Task: estimate the r2SCAN+rVV10 result for the La2Zr2O7(110) (Fd-3m)/Rh(110) (Fm-3m) interface (remark: an idealized interface; this method failed its lab check).
Answer: inverse interface capacitance with relaxed ions 2.7 m²/F and added equivalent oxide thickness with relaxed ions 0.9 Å